First-principles data

r²SCAN+rVV10 with HSE06 band edges run on HgI2 on ZrSe3 finished: conduction band step from ZrSe₃ to HgI₂ = 0.634 eV
r²SCAN with HSE06 band edges run on delafossite AgAlO2 (R-3m), Ag vacancy, in equilibrium with the phases into which the crystal would decompose finished: formation energy at the VBM for charge state 0 = 2.08 eV, formation energy at the VBM for charge state -1 = 2.23 eV
r²SCAN+rVV10 run on BaSrTa₂O₇(0 0 1) surface (#71) finished: surface electron affinity χ from a semilocal functional = 1.73 eV, surface ionization potential (semilocal DFT) = 4.48 eV
r²SCAN with hybrid band edges run on Si₀.₇Zr₀.₃O₁.₄₅N₀.₃₆/InP heterojunction (remark: a learned potential made the glass; this method failed its lab check) finished: conduction band offset (CBO, Si₀.₇Zr₀.₃O₁.₄₅N₀.₃₆ relative to InP) = 3.283 eV, valence band offset (VBO, barrier for holes) = 1.877 eV